Simulation summary

TlPo2 (I4/mmm) / r2SCAN+rVV10 / net magnetization 0.00 μB per atom
CoTiNb2S6 (P6_322) / r2SCAN / net magnetization 0.14 μB per atom
BHS (R3m) / r2SCAN+rVV10 / net magnetization 0.00 μB per atom
Rb2NaAu3As2 (P2_1/m) / r2SCAN+rVV10 / net magnetization 0.00 μB per atom
CoNiBe3 (P2/m) / r2SCAN / net magnetization 0.00 μB per atom
Ta2NbSi (Pnma) / PBE / net magnetization 0.00 μB per atom
MnNiAs (P42/mmc) / r2SCAN (remark: the magnetic order is undecided) / net magnetization 1.30 μB per atom
Li3CuMn2S4 (P-42m) / PBE / net magnetization 0.00 μB per atom
LiMoF4 (P2/c) / HSE06 / net magnetization 0.00 μB per atom
TaReO6 (P4) / r2SCAN / net magnetization 0.00 μB per atom
RaBe2O3 (R3) / r2SCAN+rVV10 / net magnetization 0.00 μB per atom
CsTiF4 (P4/nmm) / r2SCAN / net magnetization 0.00 μB per atom
CsSbO2 (C2/c) / r2SCAN / net magnetization 0.00 μB per atom
Pd3B (Pnma) / r2SCAN / net magnetization 0.00 μB per atom
Cu3I2Cl (P-3m1) / r2SCAN+rVV10 / net magnetization 0.00 μB per atom
Th2SbTe4 (P4_2/nmc) / r2SCAN+rVV10 / net magnetization 0.00 μB per atom
Ir3Te8 (R-3) / r2SCAN+rVV10 / net magnetization 0.00 μB per atom
Sc2Co2Sn (P4/mbm) / r2SCAN (remark: the magnetic order is undecided) / net magnetization 0.00 μB per atom
CaTeBrF (P21/m) / r2SCAN+rVV10 / net magnetization 0.00 μB per atom
W2Co3Si (P63/mmc) / PBE / net magnetization 0.00 μB per atom
MgBeSi2N4 (Pc) / PBE / net magnetization 0.00 μB per atom
ScSn4 (Cmcm) / PBEsol / net magnetization 0.00 μB per atom
SnP2SeS5 (P1) / HSE06+D3 / net magnetization 0.00 μB per atom
La2Co3 (P-3m1) / r2SCAN / net magnetization 0.99 μB per atom